First-principles data

[HSE06] anatase-type SnO2 (I41/amd): unit-cell volume = 162.3 Å³, number of atoms in the cell = 12
[HSE06+D3] orthorhombic ScSeCl (Pmmn, orthorhombic): unit-cell volume = 152.2 Å³, number of formula units Z = 2
[PBEsol] trigonal BaZrV₂O₈ (P3̄m1, trigonal): unit-cell volume (Z = 1) = 197.5 Å³
[HSE06] monoclinic Al₄HfO₈ (C2/m, monoclinic): unit-cell volume = 278.2 Å³, number of formula units Z = 2
[r2SCAN] tetragonal CuNi₁₄CoTh₁₆N₃₂ (I4, tetragonal): unit-cell volume (128 atoms) = 1641 Å³
[r2SCAN] K5AlO4 (P21/c): unit-cell volume = 746.8 Å³, number of formula units Z = 4
[r2SCAN] orthorhombic AgSc₇Hf₁₆N₁₆ (Fmmm, orthorhombic): unit-cell volume = 2254 Å³, number of atoms in the cell = 160
[PBE+D3(BJ)] Zr2CS2 (I4/mmm): unit-cell volume (10 atoms) = 196.5 Å³, volume per atom = 19.65 Å³
[PBEsol] cubic perovskite SrZrO₃: unit-cell volume (Z = 1) = 70.36 Å³, volume per atom = 14.07 Å³
[PBE] trigonal InGa₅PAs₅ (P3m1, trigonal): unit-cell volume = 292.7 Å³, number of formula units Z = 1, volume per atom = 24.40 Å³
[r²SCANh] chalcopyrite CuInS₂: unit-cell volume (Z = 4) = 339.0 Å³
[PBEsol] cubic CsPbF3 (Pm-3m): unit-cell volume (Z = 1) = 110.8 Å³
[LDA] orthorhombic WO₃ (Amm2, orthorhombic): unit-cell volume (Z = 2) = 108.6 Å³, volume per atom = 13.58 Å³
[r2SCAN] triclinic Li₃Ni₇TiO₁₁ (P1, triclinic): unit-cell volume = 193.6 Å³, number of atoms in the cell = 22, volume per atom = 8.800 Å³
[PET-OMAD-S (machine-learned potential)] orthorhombic Na₂O (Pnma, orthorhombic): unit-cell volume = 159.1 Å³, number of atoms in the cell = 12
[MACE-MPA-0 (machine-learned potential)] simple cubic Sb: unit-cell volume (1 atom) = 29.97 Å³
[PET-OMAD-S+D3(BJ) (machine-learned potential)] wurtzite AlP (P6₃mc, hexagonal): unit-cell volume (4 atoms) = 79.86 Å³
[r2SCAN] tetragonal Fe₄CoNi₁₅ (P4/mmm, tetragonal): unit-cell volume = 216.3 Å³, number of atoms in the cell = 20
[SCC-DFTB (tight binding)] Si-II: unit-cell volume (4 atoms) = 66.34 Å³
[SCAN] Sc2AgAl (F-43m): unit-cell volume (16 atoms) = 308.9 Å³
[rVV10] merenskyite (PdTe₂): unit-cell volume = 78.47 Å³, number of atoms in the cell = 3
[r2SCAN] monoclinic Pd₂CuZn (C2/m, monoclinic): unit-cell volume (Z = 2) = 110.4 Å³
[r2SCAN] orthorhombic Bi₂GeO₅ (Cmc2₁, orthorhombic): unit-cell volume (32 atoms) = 468.8 Å³
[r2SCAN] tetragonal BaCaIrH₅ (P4/nmm, tetragonal): unit-cell volume = 219.8 Å³, number of formula units Z = 2, volume per atom = 13.74 Å³